According to r²SCAN+U+rVV10, VMnBr4 [P2/m, #10] has a cell volume of 157.3 Å³, a number of atoms in the cell of 6 and a volume per atom of 26.21 Å³. At the HSEsol level, Rh2VSn [I4/mmm] shows a cell volume of 118.7 Å³ and a number of formula units Z of 2. According to r²SCAN+rVV10, Li4BaAs2 [R-3m, #166] has a cell volume (hexagonal axes) of 430.7 Å³, a number of formula units Z of 3 and a volume per atom of 20.51 Å³. At the HSEsol level, PtRh2Co [I-4m2, #119] shows a cell volume (Z = 2) of 107.9 Å³. At the PET-MAD-S 1.6 (machine-learned potential) level, SrClBr [R-3m, #166] shows a cell volume (hexagonal axes, 18 atoms) of 560.6 Å³. At the HSE06 level, Cu2ZnIn2Se5 [C2221] shows a cell volume of 981.2 Å³, a number of formula units Z of 4 and a volume per atom of 24.53 Å³. At the r2SCAN level, AlAg2Sr [P6_3/mmc, #194] shows a cell volume (Z = 2) of 197.0 Å³. According to PBEsol, CsAs4F13 [I-4, #82] (remark: doubtful) has a cell volume (36 atoms) of 613.1 Å³.